{"compound": "CdSnZn2Te4", "space_group": "I-4", "method": "DFT-LDA", "unit cell volume (Z = 2) [Å³]": 506.9}